Computed values

formula	symmetry	system	theory	result
Ni₂TeS₆	P3̄1m	-	PBEsol+DMFT	electronic heat capacity coefficient γ 13.464 mJ/(mol K²)
PtNi₅	P6̄2m	-	PBEsol+DMFT	electronic heat capacity coefficient γ 99.72 mJ/(mol K²)
RbNiNp₂S₄	Cmcm	-	r2SCAN meta-GGA	energy above hull 5 meV/atom; cohesive energy 4.97 eV/atom; states at Fermi level 0.40 per eV per atom; unenhanced Sommerfeld coefficient 7.44 mJ/(mol K²); density 6.47 g/cm³; formation energy with spin-orbit coupling -1.683 eV/atom
CoPdNi₂	P3m1	-	PBEsol+DMFT	electronic heat capacity coefficient γ 95.88 mJ/(mol K²)
HfSiC2	P63mc	-	GGA-PBEsol	lowest optical phonon at the zone centre (negative if imaginary) 45.58 cm⁻¹; mean linear thermal expansion coefficient at 300 K 2.697 10⁻⁶/K; thermal expansion coefficient across the c axis at 300 K 5.138 10⁻⁶/K; thermal expansion coefficient along the c axis at 300 K -2.184 10⁻⁶/K; mean Grüneisen parameter at 300 K 0.644; heat capacity at constant pressure at 300 K 68.36 J/(mol K)
RhAl₈ (100)	I4/mmm	film thickness 4.2 Å	PBEsol+DMFT	electronic heat capacity coefficient γ 17.289 mJ/(mol K²)
ScIrPtIn	I-4m2	-	r2SCAN meta-GGA	energy above hull 15 meV/atom; cohesive energy 5.69 eV/atom; states at Fermi level 0.24 per eV per atom; unenhanced Sommerfeld coefficient 2.24 mJ/(mol K²); density 13.46 g/cm³; formation energy with spin-orbit coupling -0.853 eV/atom
Y₁₂Ni₆Sb	Im3̄	-	r2SCAN meta-GGA	energy above hull 0.0 meV/atom; cohesive energy 4.61 eV/atom; states at Fermi level 0.90 per eV per atom; unenhanced Sommerfeld coefficient 40.1 mJ/(mol K²); density 5.54 g/cm³; formation energy with spin-orbit coupling -0.406 eV/atom